First-principles data

1. PtZn (C2/m): DFT-PBE conventional cell volume (Z = 2) 58.48 Å³
2. La2GaAlO6 (P4/mmm): DFT (LDA) conventional cell volume 108.8 Å³, number of atoms in the cell 10
3. Sn2PbSeTe2 (P-3m1): PET-OMAD-S (machine-learned potential) conventional cell volume 180.5 Å³, number of formula units Z 1
4. K₂Sr₂Ir₂O₉ (P3̄m1): DFT (r2SCAN) conventional cell volume (15 atoms) 214.5 Å³, volume per atom 14.30 Å³